- Ca2Ag6Sn (C2/m): r2SCAN meta-GGA (ρλ)_max (worst transport axis) 28.7 ×10⁻¹⁶ Ω m²
- zinc-blende SiC, V_C-V_C: HSE06 hybrid DFT (4+/3+) defect level above the top of the valence band 0.46 eV, (4+/3+) defect level below the bottom of the conduction band 1.77 eV, (3+/2+) defect level above the top of the valence band 0.52 eV, (3+/2+) defect level below the bottom of the conduction band 1.70 eV, (2+/+) defect level above the top of the valence band 1.41 eV, (2+/+) defect level below the bottom of the conduction band 0.81 eV
- PbAt2, two-dimensional (2D) nanosheet, 2L, θ = 180°, At atop Pb: rev-vdW-DF2 interlayer binding energy Eb of the two sheets 0.202 J m⁻²
- CoP2O6 (C2/c), at 300 K: r²SCAN+U phonon frequency below which 50% of the heat is carried for a grain size of 100 nm 69 cm⁻¹
- PtAl4Si (P4/mmm): r2SCAN meta-GGA dNN(Pt–Al) 2.53 angstrom, dNN(Al–Si) 2.60 angstrom
- NiIr2 (I4/mmm): r2SCAN meta-GGA V/N 13.1 Å3/atom
- CsHgN3O6 (R3): AM05 (remark: doubtful) mh* (harmonic average over directions) 1.282 m_0
- W2Fe3P (P63/mmc): DFT (PBEsol) V/N 11.7 Å3/atom
- Fe8Pd3Pt2Ni3 (Amm2): r2SCAN meta-GGA (remark: doubtful: it includes the strain energy of another functional's geometry) formation energy -0.14 eV/atom
- MgRhPtSn (I-4m2): r2SCAN meta-GGA reflectance dip wavelength 500 nm, reflectance at the local minimum of the reflection spectrum 43 %
- Sn27.3Al7.3O65.5 glass: r²SCAN+rVV10 (remark: a learned potential made the glass) mass density 5.97 g/cm3
- Y2MgZn2 (P4/mbm): r2SCAN meta-GGA compression modulus 61 GPa